formula; symmetry; method; average interband dielectric loss factor ε″ over the 800–2500 nm band
Hf2FeRh intermetallic; #123; DFT (r2SCAN); 30
Ti2Ni2Cu2InAl; P-4m2; DFT (r2SCAN); 33
Zr2Ir2Sn intermetallic; #127; DFT (r2SCAN); 55
LaOs4B4 (lanthanum osmium boride); #86; DFT (r2SCAN); 17
Ba3Pd8Ag intermetallic; #160; DFT (r2SCAN); 23
LaScNi2Sn2 intermetallic; #164; DFT (r2SCAN); 20
La2Pd3AuSn2 intermetallic; #156; DFT (r2SCAN); 26
TiTaC2; R-3m; DFT (r2SCAN); 7.7